Simulation summary

Task: estimate the r2SCAN+rVV10 result for Ba4GeP4 (P-43n).
Answer: theoretical density 4.41 g/cc, formation energy with respect to competing phases -5 meV atom⁻¹ and cohesive energy (E_coh) 4.17 eV/atom